crystal & space group & system & theory & mean isomer shift against Ir metal [mm/s] \\
\hline
VIr$_5$ & #65 & 193Ir Mössbauer spectrum & DFT (r2SCAN) & 0.47 \\